Simulation summary

Crystal & Space group & Case & Method & Remark & ΔH$_{f}$ (E$_{F}$ = E$_{VBM}$ + E$_{g}$/2) [eV] \\
\hline
β-ZnP$_{2}$ & P2$_{1}$/c & vacant phosphorus site, site 4e at 0.38 0.57 0.72, in the growth that favours it most & r2SCAN with HSE06 band edges & - & 2.15 \\
BiSb$_{7}$Te$_{12}$ & C2/m & tin on the bismuth site, in the growth that favours it most & r2SCAN+rVV10 with HSE06 band edges & - & -0.23 \\
ternary skutterudite Co$_{2}$Ge$_{3}$Te$_{3}$ & - & iodine on the tellurium site, site 18f at 0.02 0.18 0.33, in the growth that favours it most & r2SCAN with HSE06 band edges & further charges may be stable & 1.62 \\
BiMg$_{2}$O$_{2}$(PO$_{4}$) & Pnma & hydrogen at an interstitial site, in the growth that favours it most & r2SCAN with HSE06 band edges & - & 0.93 \\
Na$_{2}$Te$_{2}$O$_{5}$ & C2/c & sodium antisite on the tellurium site, site 8f at 0.06 0.5 0.18, in the growth that favours it most & r2SCAN with HSE06 band edges & further charges may be stable & 1.60 \\
Na$_{8}$GeAs$_{4}$ & Fd$\bar{3}$m & vacant arsenic site, in the growth that favours it most & r2SCAN with HSE06 band edges & - & 0.87 \\
NaDySe$_{2}$ & R$\bar{3}$m & magnesium on the dysprosium site, in the growth that favours it most & r2SCAN+rVV10 with HSE06 band edges & further charges may be stable & -0.20 \\
chalcopyrite MgSiAs$_{2}$ & I$\bar{4}$2d & nickel on the magnesium site, in the growth that favours it most & r2SCAN with HSE06 band edges & - & 1.31 \\